First-principles data

hybrid DFT (HSE06) predicts that ZrIrCu (Cmcm) has a compression modulus of 182 GPa.